First-principles data

DFT (PBEsol) predicts that In$_{3}$Ga$_{2}$P$_{4}$As [Imm2, orthorhombic] (-0.5% biaxial strain in the (001) plane) has a lowest zone-centre optic mode frequency (negative when imaginary) of 48.55 cm^-1.

MACE-MPA-0 (machine-learned potential) predicts that Mn4CoPd [P4/mmm] has a lowest zone-centre optic mode frequency (negative when imaginary) of 97.26 cm^-1.

PET-MAD-S 1.6 (machine-learned potential) predicts that Li2Ag2TiS4 [C222] has a lowest zone-centre optic mode frequency (negative when imaginary) of -157.5 cm^-1.

HSE06 hybrid DFT predicts that TiGaSi [Cmcm, orthorhombic] (+1.6% uniaxial strain along [010]) has a lowest zone-centre optic mode frequency (negative when imaginary) of 102.2 cm^-1.

MACE-MPA-0 (machine-learned potential) predicts that Pb$_{2}$ZnS$_{3}$ [Immm, orthorhombic] has a lowest zone-centre optic mode frequency (negative when imaginary) of -142.4 cm^-1.

vdW-DF3-opt2 gives RuPt [P4/mmm, tetragonal] (+1.8% shear strain between [100] and [001]) a lowest zone-centre optic mode frequency (negative when imaginary) of 157.6 cm^-1.

DFT (PBEsol) predicts that Mo3B4 [Immm] has a lowest zone-centre optic mode frequency (negative when imaginary) of 104.3 cm^-1.

MACE-MPA-0 (machine-learned potential) predicts that PbWF6 [I4/m] (remark: doubtful) has a lowest zone-centre optic mode frequency (negative when imaginary) of 26.03 cm^-1.

DFT-LDA predicts that HfTaZnGa [I-4m2] has a lowest zone-centre optic mode frequency (negative when imaginary) of 111.2 cm^-1.

r2SCAN meta-GGA predicts that GaHCl [I4/mmm, tetragonal] has a lowest zone-centre optic mode frequency (negative when imaginary) of 24.89 cm^-1, an average high-frequency dielectric constant of 3.322, a n$_{avg}$ (long-wavelength limit, mean over directions) of 1.823 and an optical anisotropy Δn (n$_{e}$ − n$_{o}$) of -0.300.

HISS gives Ta$_{5}$Si [R-3m, rhombohedral] (remark: doubtful: the cells may differ in a second way, such as a distortion that only some of them made, so their differences needn't come from the stated change) a lowest zone-centre optic mode frequency (negative when imaginary) of -94.64 cm^-1.

MACE-MPA-0 (machine-learned potential) predicts that Pb$_{2}$SnTi$_{3}$O$_{9}$ [P4/mmm, tetragonal] has a lowest zone-centre optic mode frequency (negative when imaginary) of -181.4 cm^-1.

DFT (PBEsol) predicts that Pd$_{4}$Sn [Cmmm, orthorhombic] has a lowest zone-centre optic mode frequency (negative when imaginary) of 113.4 cm^-1.

r2SCAN meta-GGA predicts that Al$_{6}$P$_{2}$AsSb$_{3}$ [P3m1, trigonal] has a lowest zone-centre optic mode frequency (negative when imaginary) of 39.19 cm^-1, a direction-averaged lattice contribution to the thermal conductivity at 300 K of 24.04 W/m-K, a κ$_{lat}$ ⊥ c at 300 K of 29.67 W/m-K and a Tr(κ$_{L}$)/3 at 300 K with zero isotopic mass variance of 24.33 W/m-K.

DFT (PBEsol) predicts that TiRuFeGe [F-43m, cubic] (+3% uniaxial strain along [001]) has a lowest zone-centre optic mode frequency (negative when imaginary) of 210.3 cm^-1.

HSE06 hybrid DFT gives Sr$_{2}$MgZn [P4/mmm, tetragonal] a lowest zone-centre optic mode frequency (negative when imaginary) of 75.48 cm^-1.

HSE06 hybrid DFT predicts that TaCu [Cmcm] has a lowest zone-centre optic mode frequency (negative when imaginary) of 85.31 cm^-1.

DFT (PBEsol) gives Pd$_{3}$LiAg$_{2}$O$_{6}$ [P2/m, monoclinic] a lowest zone-centre optic mode frequency (negative when imaginary) of 98.72 cm^-1.

DFT (PBEsol) predicts that Ir6Ge2Si [P-6] has a lowest zone-centre optic mode frequency (negative when imaginary) of -72.75 cm^-1.

DFT (PBEsol) predicts that Ti$_{2}$IrNiCu$_{2}$Al$_{2}$ [P-4m2, tetragonal] has a lowest zone-centre optic mode frequency (negative when imaginary) of 76.85 cm^-1, a phonon-limited basal-plane resistivity at 300 K of 68.71 μΩ cm, a phonon contribution to the c-axis resistivity at 300 K of 53.86 μΩ cm, a total EPC strength λ of 0.551 and an electronic mean free path at T = 300 K of 2.440 nm.

r2SCAN meta-GGA predicts that BaHfF$_{6}$ (barium hexafluorohafnate) [R-3m, rhombohedral] (remark: doubtful: two programs disagree under PBEsol) has a lowest zone-centre optic mode frequency (negative when imaginary) of -58.33 cm^-1.

WC predicts that NaInS$_{2}$ [P-3m1, trigonal] has a lowest zone-centre optic mode frequency (negative when imaginary) of 115.3 cm^-1.

r2SCAN meta-GGA gives In$_{6}$WO$_{12}$ [R-3, rhombohedral] a lowest zone-centre optic mode frequency (negative when imaginary) of 92.97 cm^-1.

DFT (PBEsol) predicts that Ti3Co [P63/mmc] has a lowest zone-centre optic mode frequency (negative when imaginary) of -158.4 cm^-1.